Calculated properties

PS3F [Pc, #7]
functional: r2SCAN and r2SCAN+rVV10
remark: signs depend on the cell's orientation
electrons' part of the Pockels coefficient (r11): -9.12 pm/V
electrons' part of the Pockels coefficient (r21): 0.83 pm/V
electrons' part of the Pockels coefficient (r42): -0.44 pm/V
electrons' part of the Pockels coefficient (r33): -0.71 pm/V
electrons' part of the Pockels coefficient (r51): -0.32 pm/V
electrons' part of the Pockels coefficient (r62): 0.78 pm/V

ZnIn2TeS3 [P1, #1]
functional: r2SCAN and r2SCAN+rVV10
remark: signs depend on the cell's orientation
electrons' part of the Pockels coefficient (r63): -3.14 pm/V
electrons' part of the Pockels coefficient (r52): -3.14 pm/V
electrons' part of the Pockels coefficient (r41): -3.11 pm/V
electrons' part of the Pockels coefficient (r22): -0.85 pm/V
electrons' part of the Pockels coefficient (r11): -0.96 pm/V
electrons' part of the Pockels coefficient (r43): -0.73 pm/V

half-Heusler TiCoAs [F-43m]
functional: r2SCAN
remark: signs depend on the cell's orientation
electrons' part of the Pockels coefficient (r41): -0.10 pm/V

r-BN [R3m]
functional: r2SCAN and r2SCAN+rVV10
remark: signs depend on the cell's orientation
electrons' part of the Pockels coefficient (r22): -2.84 pm/V
electrons' part of the Pockels coefficient (r33): -1.93 pm/V
electrons' part of the Pockels coefficient (r51): 0.16 pm/V
electrons' part of the Pockels coefficient (r13): 0.09 pm/V

KPrSiS4 [P2_1, #4]
functional: r2SCAN and r2SCAN+rVV10
remark: signs depend on the cell's orientation
electrons' part of the Pockels coefficient (r32): 0.38 pm/V
electrons' part of the Pockels coefficient (r12): 0.29 pm/V
electrons' part of the Pockels coefficient (r52): -0.09 pm/V
electrons' part of the Pockels coefficient (r22): -0.39 pm/V
electrons' part of the Pockels coefficient (r43): 0.31 pm/V
electrons' part of the Pockels coefficient (r61): 0.31 pm/V

MgZn2BeO4 [I-42m]
functional: r2SCAN
remark: signs depend on the cell's orientation
electrons' part of the Pockels coefficient (r63): -0.71 pm/V
electrons' part of the Pockels coefficient (r41): -0.70 pm/V

Li2CdSiO4 [Pmn2_1, #31]
functional: r2SCAN
remark: signs depend on the cell's orientation
electrons' part of the Pockels coefficient (r33): 0.18 pm/V
electrons' part of the Pockels coefficient (r23): -0.16 pm/V
electrons' part of the Pockels coefficient (r13): 0.16 pm/V
electrons' part of the Pockels coefficient (r42): -0.15 pm/V
electrons' part of the Pockels coefficient (r51): 0.16 pm/V

CaZn3O4 [Cm, #8]
functional: r2SCAN
remark: signs depend on the cell's orientation
electrons' part of the Pockels coefficient (r13): -1.30 pm/V
electrons' part of the Pockels coefficient (r51): -1.28 pm/V
electrons' part of the Pockels coefficient (r33): 1.13 pm/V
electrons' part of the Pockels coefficient (r23): -0.41 pm/V
electrons' part of the Pockels coefficient (r62): 0.61 pm/V
electrons' part of the Pockels coefficient (r21): 0.59 pm/V

Mg2TiSnO6 [R3]
functional: r2SCAN
remark: signs depend on the cell's orientation
electrons' part of the Pockels coefficient (r33): 1.87 pm/V
electrons' part of the Pockels coefficient (r51): 0.20 pm/V
electrons' part of the Pockels coefficient (r11): -0.39 pm/V
electrons' part of the Pockels coefficient (r22): -0.41 pm/V
electrons' part of the Pockels coefficient (r13): 0.19 pm/V
electrons' part of the Pockels coefficient (r41): 0.00 pm/V

Bi12SnO20 [I23, #197]
functional: r2SCAN
remark: signs depend on the cell's orientation
electrons' part of the Pockels coefficient (r41): 0.38 pm/V

BaSrAuBi [F-43m, #216]
functional: r2SCAN and r2SCAN+rVV10
remark: signs depend on the cell's orientation
electrons' part of the Pockels coefficient (r41): 0.52 pm/V

Sc3InS6 [R3, #146]
functional: r2SCAN
remark: signs depend on the cell's orientation
electrons' part of the Pockels coefficient (r33): 0.63 pm/V
electrons' part of the Pockels coefficient (r51): 0.12 pm/V
electrons' part of the Pockels coefficient (r22): -0.63 pm/V
electrons' part of the Pockels coefficient (r11): -0.05 pm/V
electrons' part of the Pockels coefficient (r41): 0.00 pm/V
electrons' part of the Pockels coefficient (r13): 0.12 pm/V

SnSbBS4 [P21]
functional: r2SCAN and r2SCAN+rVV10
remark: signs depend on the cell's orientation
electrons' part of the Pockels coefficient (r12): -0.59 pm/V
electrons' part of the Pockels coefficient (r22): -0.08 pm/V
electrons' part of the Pockels coefficient (r52): -0.12 pm/V
electrons' part of the Pockels coefficient (r61): -0.41 pm/V
electrons' part of the Pockels coefficient (r43): 0.12 pm/V
electrons' part of the Pockels coefficient (r63): -0.09 pm/V

ZnGa2Te3Se [P1, #1]
functional: r2SCAN and r2SCAN+rVV10
remark: signs depend on the cell's orientation
electrons' part of the Pockels coefficient (r41): 4.40 pm/V
electrons' part of the Pockels coefficient (r63): 4.47 pm/V
electrons' part of the Pockels coefficient (r52): 4.36 pm/V
electrons' part of the Pockels coefficient (r23): 0.87 pm/V
electrons' part of the Pockels coefficient (r42): 0.92 pm/V
electrons' part of the Pockels coefficient (r51): -0.29 pm/V

HgBeTe2 [Cm]
functional: r2SCAN and r2SCAN+rVV10
remark: signs depend on the cell's orientation
electrons' part of the Pockels coefficient (r42): 3.32 pm/V
electrons' part of the Pockels coefficient (r11): -4.46 pm/V
electrons' part of the Pockels coefficient (r31): 2.54 pm/V
electrons' part of the Pockels coefficient (r62): 2.37 pm/V
electrons' part of the Pockels coefficient (r23): 3.52 pm/V
electrons' part of the Pockels coefficient (r21): 2.23 pm/V

Ag3Cu3P2S8 [P1, #1]
functional: r2SCAN
remark: signs depend on the cell's orientation
electrons' part of the Pockels coefficient (r11): -1.46 pm/V
electrons' part of the Pockels coefficient (r21): 0.96 pm/V
electrons' part of the Pockels coefficient (r62): 0.92 pm/V
electrons' part of the Pockels coefficient (r31): 0.66 pm/V
electrons' part of the Pockels coefficient (r53): 0.62 pm/V
electrons' part of the Pockels coefficient (r51): -0.72 pm/V

NaGe3P3 [Pmc2_1, #26]
functional: r2SCAN
remark: signs depend on the cell's orientation
electrons' part of the Pockels coefficient (r33): 1.49 pm/V
electrons' part of the Pockels coefficient (r13): 0.25 pm/V
electrons' part of the Pockels coefficient (r42): -0.66 pm/V
electrons' part of the Pockels coefficient (r51): 0.29 pm/V
electrons' part of the Pockels coefficient (r23): -0.85 pm/V

ZnTiN2 [P3m1, #156]
functional: r2SCAN
remark: signs depend on the cell's orientation
electrons' part of the Pockels coefficient (r51): 0.84 pm/V
electrons' part of the Pockels coefficient (r22): -0.59 pm/V
electrons' part of the Pockels coefficient (r13): 0.62 pm/V
electrons' part of the Pockels coefficient (r33): -1.81 pm/V

Sb2TeS2 [R3m, #160]
functional: r2SCAN and r2SCAN+rVV10
remark: signs depend on the cell's orientation
electrons' part of the Pockels coefficient (r51): -3.67 pm/V
electrons' part of the Pockels coefficient (r22): -5.22 pm/V
electrons' part of the Pockels coefficient (r33): -2.91 pm/V
electrons' part of the Pockels coefficient (r13): -1.90 pm/V

Sc3GaO6 [Cmc2_1, #36]
functional: r2SCAN
remark: signs depend on the cell's orientation
electrons' part of the Pockels coefficient (r33): 0.57 pm/V
electrons' part of the Pockels coefficient (r23): -0.26 pm/V
electrons' part of the Pockels coefficient (r13): -0.35 pm/V
electrons' part of the Pockels coefficient (r51): -0.34 pm/V
electrons' part of the Pockels coefficient (r42): -0.25 pm/V

BaSn2O3 [C2, #5]
functional: r2SCAN
remark: signs depend on the cell's orientation
electrons' part of the Pockels coefficient (r22): 1.19 pm/V
electrons' part of the Pockels coefficient (r41): 0.47 pm/V
electrons' part of the Pockels coefficient (r12): 0.01 pm/V
electrons' part of the Pockels coefficient (r61): 0.02 pm/V
electrons' part of the Pockels coefficient (r32): 0.39 pm/V
electrons' part of the Pockels coefficient (r63): 0.48 pm/V

CaZnO2 [Pna2_1, #33]
functional: r2SCAN
remark: signs depend on the cell's orientation
electrons' part of the Pockels coefficient (r33): 1.30 pm/V
electrons' part of the Pockels coefficient (r13): 0.19 pm/V
electrons' part of the Pockels coefficient (r23): 0.10 pm/V
electrons' part of the Pockels coefficient (r51): 0.20 pm/V
electrons' part of the Pockels coefficient (r42): 0.10 pm/V

CuAlP2S6 [R3]
functional: r2SCAN and r2SCAN+rVV10
remark: signs depend on the cell's orientation
electrons' part of the Pockels coefficient (r33): 0.51 pm/V
electrons' part of the Pockels coefficient (r22): 0.51 pm/V
electrons' part of the Pockels coefficient (r11): -0.22 pm/V
electrons' part of the Pockels coefficient (r51): -0.04 pm/V
electrons' part of the Pockels coefficient (r13): -0.02 pm/V
electrons' part of the Pockels coefficient (r41): 0.00 pm/V

BaSrPdO3 [Imm2, #44]
functional: r2SCAN
remark: signs depend on the cell's orientation
electrons' part of the Pockels coefficient (r23): 1.49 pm/V
electrons' part of the Pockels coefficient (r33): 0.17 pm/V
electrons' part of the Pockels coefficient (r42): 1.76 pm/V
electrons' part of the Pockels coefficient (r51): -0.33 pm/V
electrons' part of the Pockels coefficient (r13): -0.40 pm/V